First-principles data

HSE06 hybrid DFT run on Pd2PtMg3 in P4/mmm, no. 123, Li(Pd) center, with 12.5% lithium finished: average DOS within approximately ±0.4 eV of the Fermi level = 0.256 states/eV per atom
HSEsol run on RhIrMo2 in P4/mmm, no. 123 finished: average DOS within approximately ±0.4 eV of the Fermi level = 0.407 states/eV per atom, largest normal-mode wavenumber at the simulation cell's Brillouin-zone center = 229.6 cm-1, mixing energy relative to MoIr and MoRh in the P4/mmm structure = -6.765 meV per atom
DFT (PBEsol) run on Ga2Zr in Cmmm, no. 65, Hf(Zr) center, with 25% hafnium (remark: doubtful: the k-mesh, or the interpolation on it, may be too coarse) finished: average DOS within approximately ±0.4 eV of the Fermi level = 0.343 states/eV per atom
r2SCAN meta-GGA run on ordered Hf3In0.5Al0.5 in P4/mmm, no. 123 finished: average DOS within approximately ±0.4 eV of the Fermi level = 0.791 states/eV per atom
DFT (PBEsol) run on Mn5Te4 in I4/m, spins alternating (001) planes finished: average DOS within approximately ±0.4 eV of the Fermi level = 0.983 states/eV per atom, maximum spin magnetic moment on a single atom = 2.323 Bohr magnetons, total energy relative to the ferromagnetically initialized calculation = 25.43 meV per Mn atom
HISS run on Ni9Si2Sb in P4/mmm, no. 123 (remark: doubtful: the average over energy may be far from the value at the Fermi level itself, and can even change the other way) finished: average DOS within approximately ±0.4 eV of the Fermi level = 0.277 states/eV per atom
MS0 run on Ga3Sc5 in C2/m, no. 12 finished: average DOS within approximately ±0.4 eV of the Fermi level = 0.794 states/eV per atom
DFT (PBEsol) run on A15 AlMo3 finished: average DOS within approximately ±0.4 eV of the Fermi level = 0.429 states/eV per atom, Hill shear modulus = 131.0 GPa, Young's modulus (Voigt–Reuss–Hill average) = 332.6 GPa, C11 = 460.8 GPa, C12 = 129.9 GPa, C44 = 112.0 GPa
r2SCAN+D3(BJ)-ATM run on Al2Zn2MgCa in P-3m1, no. 164, neutral V(Mg) center, 36-site supercell finished: average DOS within approximately ±0.4 eV of the Fermi level = 0.373 states/eV per atom
r2SCAN+SOC run on In2Cd2AuIr in P4/mmm, no. 123 finished: average DOS within approximately ±0.4 eV of the Fermi level = 0.435 states/eV per atom
r2SCAN+D3(BJ) run on AgTe2O5 in C2/c, no. 15, -0.8% (001) biaxial strain finished: average DOS within approximately ±0.4 eV of the Fermi level = 0.242 states/eV per atom, E_strained − E_unstrained = 0.749 meV per atom, average in-plane normal stress (+ tensile, − compressive) = -0.887 GPa
DFT (PBEsol) run on Hf4CaS8 in R-3m, no. 166, neutral V(Hf) center (site 2 of 2), 26-site supercell finished: average DOS within approximately ±0.4 eV of the Fermi level = 0.346 states/eV per atom
DFT-LDA run on InAlCu4S6 in Cm, no. 8 finished: average DOS within approximately ±0.4 eV of the Fermi level = 0.505 states/eV per atom
BEEF-vdW run on Ga3N2P in P3m1, In substituting for Ga (next to 1 N), 1 in 12 finished: average DOS within approximately ±0.4 eV of the Fermi level = 0.079 states/eV per atom
WC run on IrFeTi2 in Fm-3m, no. 225 finished: average DOS within approximately ±0.4 eV of the Fermi level = 0.688 states/eV per atom, electron spin polarization in an energy window around EF = 43.97 %, maximum spin magnetic moment on a single atom = 1.133 Bohr magnetons, magnetocrystalline anisotropy K per atom (K > 0 for an easy axis) = 0.000 meV per atom, magnetocrystalline anisotropy energy density (positive for an easy axis) = 0.000 MJ/m³, local orbital moment on the most magnetic species = 0.011 Bohr magnetons
DFT-LDA run on Nb4Sr3O12 in Im-3, no. 204, Hf(Nb) center, 1/8 substitution finished: average DOS within approximately ±0.4 eV of the Fermi level = 0.164 states/eV per atom